{"formula": "Y2Zn3Si", "sg": "Pmm2", "xc": "r2SCAN", "plasma frequency [eV]": 4.26, "rms Fermi velocity [×10⁵ m/s]": 5.09, "resistivity times mean free path [×10⁻¹⁶ Ω m²]": 14.8, "lowest plasma frequency [eV]": 3.65, "highest plasma frequency [eV]": 4.77, "resistivity times mean free path along best axis [×10⁻¹⁶ Ω m²]": 11.3}
{"formula": "WRh6Zn5", "sg": "Cmmm", "xc": "r2SCAN", "plasma frequency [eV]": 3.43, "rms Fermi velocity [×10⁵ m/s]": 4.11, "resistivity times mean free path [×10⁻¹⁶ Ω m²]": 19.7, "lowest plasma frequency [eV]": 3.10, "highest plasma frequency [eV]": 3.79, "resistivity times mean free path along best axis [×10⁻¹⁶ Ω m²]": 17.5}
{"formula": "NdRh2Si2", "sg": "No. 139", "xc": "r2SCAN", "plasma frequency [eV]": 4.27, "rms Fermi velocity [×10⁵ m/s]": 4.83, "resistivity times mean free path [×10⁻¹⁶ Ω m²]": 15.1, "lowest plasma frequency [eV]": 3.71, "highest plasma frequency [eV]": 5.21, "resistivity times mean free path along best axis [×10⁻¹⁶ Ω m²]": 11.2}
{"formula": "BaAu6Sn4", "sg": "No. 174", "xc": "r2SCAN", "plasma frequency [eV]": 3.56, "rms Fermi velocity [×10⁵ m/s]": 6.16, "resistivity times mean free path [×10⁻¹⁶ Ω m²]": 25.7, "lowest plasma frequency [eV]": 2.81, "highest plasma frequency [eV]": 4.72, "resistivity times mean free path along best axis [×10⁻¹⁶ Ω m²]": 15.5}
{"formula": "TiV2Cr2", "sg": "No. 63", "xc": "r2SCAN", "plasma frequency [eV]": 3.62, "rms Fermi velocity [×10⁵ m/s]": 2.63, "resistivity times mean free path [×10⁻¹⁶ Ω m²]": 10.9, "lowest plasma frequency [eV]": 2.55, "highest plasma frequency [eV]": 4.52, "resistivity times mean free path along best axis [×10⁻¹⁶ Ω m²]": 6.47}
{"formula": "SrAgGe", "sg": "P-6m2", "xc": "r2SCAN", "plasma frequency [eV]": 4.41, "rms Fermi velocity [×10⁵ m/s]": 7.08, "resistivity times mean free path [×10⁻¹⁶ Ω m²]": 19.3, "lowest plasma frequency [eV]": 3.66, "highest plasma frequency [eV]": 5.61, "resistivity times mean free path along best axis [×10⁻¹⁶ Ω m²]": 12.1}
{"formula": "PuMnGe", "sg": "No. 194", "xc": "r2SCAN", "plasma frequency [eV]": 2.77, "rms Fermi velocity [×10⁵ m/s]": 1.82, "resistivity times mean free path [×10⁻¹⁶ Ω m²]": 22.4, "lowest plasma frequency [eV]": 1.71, "highest plasma frequency [eV]": 4.15, "resistivity times mean free path along best axis [×10⁻¹⁶ Ω m²]": 11.7}
{"formula": "Ba8AsN4", "sg": "No. 12", "xc": "r2SCAN+rVV10", "plasma frequency [eV]": 0.90, "rms Fermi velocity [×10⁵ m/s]": 2.48, "resistivity times mean free path [×10⁻¹⁶ Ω m²]": 170, "lowest plasma frequency [eV]": 0.49, "highest plasma frequency [eV]": 1.13, "resistivity times mean free path along best axis [×10⁻¹⁶ Ω m²]": 102}
{"formula": "Ba3Au4Al2", "sg": "No. 12", "xc": "r2SCAN", "plasma frequency [eV]": 2.71, "rms Fermi velocity [×10⁵ m/s]": 4.01, "resistivity times mean free path [×10⁻¹⁶ Ω m²]": 30.0, "lowest plasma frequency [eV]": 1.94, "highest plasma frequency [eV]": 3.24, "resistivity times mean free path along best axis [×10⁻¹⁶ Ω m²]": 20.7}
{"formula": "CoNi5Cu2", "sg": "I4/mmm", "xc": "r2SCAN", "plasma frequency [eV]": 4.25, "rms Fermi velocity [×10⁵ m/s]": 3.50, "resistivity times mean free path [×10⁻¹⁶ Ω m²]": 11.0, "lowest plasma frequency [eV]": 4.00, "highest plasma frequency [eV]": 4.37, "resistivity times mean free path along best axis [×10⁻¹⁶ Ω m²]": 10.4}
{"formula": "Ca2PtB10", "sg": "No. 55", "xc": "r2SCAN", "plasma frequency [eV]": 1.18, "rms Fermi velocity [×10⁵ m/s]": 3.63, "resistivity times mean free path [×10⁻¹⁶ Ω m²]": 135, "lowest plasma frequency [eV]": 0.79, "highest plasma frequency [eV]": 1.47, "resistivity times mean free path along best axis [×10⁻¹⁶ Ω m²]": 92.0}
{"formula": "Pd8AgBi2", "sg": "Immm", "xc": "r2SCAN", "plasma frequency [eV]": 4.40, "rms Fermi velocity [×10⁵ m/s]": 5.82, "resistivity times mean free path [×10⁻¹⁶ Ω m²]": 15.5, "lowest plasma frequency [eV]": 4.06, "highest plasma frequency [eV]": 4.99, "resistivity times mean free path along best axis [×10⁻¹⁶ Ω m²]": 12.4}